Q: What does r2SCAN+rVV10 give for C11H17NO4 in Cc, #9?
A: The mean electron effective mass is 13.00 electron masses.